Computed values

With r2SCANh, we obtain for ordered Mg0.25Cd0.75Te in Amm2 (remark: without LO-TO splitting) a highest phonon wavenumber at q = 0 (without LO–TO splitting) of 250 cm^-1.
With QSGW, we obtain for AuRb2H5 in I4mm a calculated lowest direct bandgap of 4.375 eV.
Calculations on LiCa2CoH6 in Fm-3m with r²SCAN yield a splitting between the top valence band and the next same-spin band of 0.05 eV.
Calculations on SnPt3La2Si4 in P-4m2 with r²SCAN yield an intraband plasma frequency of 4.06 eV, a Fermi-surface rms average of vF of 7.02 ×10⁵ m/s, a product of resistivity and mean free path of 22.3 ×10⁻¹⁶ Ω m², a lowest plasma frequency ωp of 2.50 eV, a maximum Drude plasma frequency of 4.65 eV and a resistivity–mean free path product along the best axis of 17.3 ×10⁻¹⁶ Ω m².
With r2SCAN+rVV10, we obtain for cadmium phosphorus triselenide in R-3 a cell volume per atom of 24.8 Å3/atom.
Calculations on the (100) facet of NiTaB2 in Pnma (spin polarisation off) with r²SCAN yield an electron work function of 4.33 eV.
Calculations on TiNbMo3Al in Amm2 with HSE06 yield a mean density of states in a window of roughly ±0.2 eV centred on EF of 0.664 states/eV per atom.
Calculations on Au5SrGe2 in Immm with r²SCAN yield a N(EF) of 0.28 per eV per atom.
Calculations on amorphous Zr69Al19Hf6Y6 oxide with r2SCAN+rVV10 (remark: a learned potential made the glass) yield a dens. of 5.311 g/cm^3, a Young's modulus (Y) of 131.899 GPa, a mean cationic coordination number ⟨CN⟩ of 6.135, an average bond length d_avg of 2.094 Å and a ΔEf of -3.600 eV atom⁻¹.
With r2SCAN+U+rVV10, we obtain for V3Br7Cl in P3m1 a calculated insulating-spin bandgap of 3.75 eV.
With r²SCAN, we obtain for the (061) facet of W5Ta7 in Cmmm a surface energy per unit area of 2.95 J/m².
Calculations on VHBrCl6 in P1 with r2SCAN+rVV10 yield a splitting between the top valence band and the next same-spin band of 0.85 eV.
Calculations on InOF(101) [Fddd] grown on Zn2SnO4(100) [Imma] [spinel (110)] with r2SCAN+rVV10 yield a separation work of 1.61 J/m², a minimum interfacial distance of 1.98 Å and a dipole-induced potential shift at the interface of 0.581 eV.
Calculations on Ru2SrO6 in P-31m (biaxial ε∥ = +1.6%, (10-10) plane) with rVV10 yield a lowest zone-center optical phonon frequency (negative if imaginary) of 107.8 cm^-1.
Calculations on LaRu2SiC in Cmcm with r²SCAN yield a magnitude of CQ(Ru) of 80.1 MHz, a highest ν_NQR(Ru) of 22.9 MHz, a principal component of the electric field gradient at the silicon site of 1.11 ×10²¹ V/m², a (Vxx − Vyy)/Vzz at the Si site of 0.28, a principal component of the electric field gradient at the carbon site of -2.75 ×10²¹ V/m² and a (Vxx − Vyy)/Vzz at the C site of 0.21.
Calculations on H2As2ZrO6 in P-3 with rVV10 yield a conduction-band effective mass of 0.62 m₀.